{"compound": "2H-zinc sulphide", "method": "PBEsol", "unit cell volume [Å³]": 77.00, "number of atoms in the cell": 4}
{"compound": "NbTiSi", "space_group": "P-62m", "method": "HSE06", "unit cell volume (Z = 3) [Å³]": 140.9}
{"compound": "hexagonal close-packed aluminum", "method": "PET-MAD-S 1.6 (machine-learned potential)", "volume of the unit cell [Å³]": 32.02, "number of atoms in the cell": 2}
{"compound": "Gd2NiRu3", "space_group": "P63/mmc", "method": "r²SCAN", "volume of the conventional unit cell [Å³]": 207.4, "number of atoms in the cell": 12}
{"compound": "Zn4STe3", "space_group": "R3m", "method": "PBEsol+D3(BJ)", "cell volume V (hexagonal axes, 24 atoms) [Å³]": 595.6}
{"compound": "CrGe3O8", "space_group": "Cmmm", "method": "r²SCAN", "volume of the conventional unit cell [Å³]": 224.2, "number of formula units Z": 2, "volume per atom [Å³]": 9.340}
{"compound": "PbZnSe2", "space_group": "P3m1", "method": "PET-OMAD-S (machine-learned potential)", "unit cell volume [Å³]": 116.4, "number of atoms in the cell": 4}
{"compound": "Sc6Zn2AlIn3", "space_group": "I4mm", "method": "PET-MAD-S 1.6 (machine-learned potential)", "cell volume V [Å³]": 494.4, "number of formula units Z": 2}
{"compound": "BaAu2Sb2", "space_group": "P4/nmm", "method": "r²SCAN", "cell volume V (10 atoms) [Å³]": 269.0}
{"compound": "BaAgCuF6", "space_group": "P312", "method": "r²SCAN", "unit-cell volume [Å³]": 149.7, "number of atoms in the cell": 9, "volume per atom [Å³]": 16.63}
{"compound": "Tl2WO4 (thallium(I) tungstate)", "space_group": "P-3m1", "method": "r²SCAN", "conventional cell volume [Å³]": 280.0, "number of atoms in the cell": 14}
{"compound": "HfFe3Al2", "space_group": "P-3m1", "method": "r²SCAN", "cell volume V [Å³]": 82.92, "number of formula units Z": 1}
{"compound": "CeCoAl", "space_group": "Cmcm", "method": "PBE", "volume of the unit cell (12 atoms) [Å³]": 248.5}
{"compound": "Mg7O6F2", "space_group": "P-3m1", "method": "r²SCAN", "conventional cell volume [Å³]": 147.4, "number of atoms in the cell": 15, "volume per atom [Å³]": 9.830}
{"compound": "AuAg2In", "space_group": "P3m1", "method": "SevenNet-0 (machine-learned potential)", "unit cell volume [Å³]": 78.75, "number of formula units Z": 1}
{"compound": "WPt2Si3", "space_group": "Pmc21", "method": "MS0", "unit cell volume [Å³]": 174.0, "number of atoms in the cell": 12}
{"compound": "2H-aluminium phosphide", "method": "PBEsol", "unit cell volume (Z = 2) [Å³]": 81.78, "volume per atom [Å³]": 20.44}
{"compound": "La2CuSi", "space_group": "Pmm2", "method": "PBEsol", "unit cell volume (Z = 1) [Å³]": 91.05}
{"compound": "NbRu3Ga2", "space_group": "P4/mmm", "method": "r²SCAN", "conventional cell volume (6 atoms) [Å³]": 85.86}
{"compound": "AlGaAs2", "space_group": "Cm", "method": "PET-MAD-S 1.6 (machine-learned potential)", "cell volume [Å³]": 549.6, "number of formula units Z": 6}
{"compound": "Mn2Al3", "space_group": "P4132", "method": "r²SCAN", "volume of the conventional unit cell [Å³]": 279.4, "number of formula units Z": 4, "volume per atom [Å³]": 13.97}
{"compound": "BeSiSb2", "space_group": "Pmm2", "method": "r²SCAN", "unit cell volume (Z = 1) [Å³]": 98.62}
{"compound": "InGeSe", "space_group": "R-3m", "method": "r²SCAN", "unit cell volume (hexagonal axes) [Å³]": 507.4, "number of atoms in the cell": 18}
{"compound": "L10 iron platinum", "space_group": "P4/mmm", "method": "PBEsol", "unit cell volume [Å³]": 26.81, "number of atoms in the cell": 2, "volume per atom [Å³]": 13.41}
{"compound": "Pt2Ga3", "space_group": "P-3m1", "method": "r²SCAN", "unit cell volume [Å³]": 164.3, "number of atoms in the cell": 10}
{"compound": "GaAl6N3As4", "space_group": "C2/m", "method": "PBEsol", "unit cell volume [Å³]": 426.3, "number of atoms in the cell": 28}
{"compound": "Nb (niobium metal)", "method": "PBEsol", "unit cell volume [Å³]": 34.98, "number of atoms in the cell": 2}
{"compound": "InAl3As4", "space_group": "I-42m", "method": "PBEsol", "volume of the unit cell [Å³]": 385.0, "number of formula units Z": 2}
{"compound": "BiAlSb2S6", "space_group": "R3m", "method": "HSE06+D3(BJ)", "cell volume (hexagonal axes) [Å³]": 658.6, "number of formula units Z": 3}
{"compound": "Y3AlO6", "space_group": "Cmc21", "method": "r²SCAN+rVV10", "unit-cell volume [Å³]": 518.0, "number of formula units Z": 4}
{"compound": "RhPdZnAl", "space_group": "P4mm", "method": "MACE-MPA-0 (machine-learned potential)", "conventional cell volume [Å³]": 55.99, "number of formula units Z": 1, "volume per atom [Å³]": 14.00}
{"compound": "LiMgPtBi", "space_group": "F-43m", "method": "r²SCAN", "unit-cell volume [Å³]": 293.7, "number of formula units Z": 4, "volume per atom [Å³]": 18.35}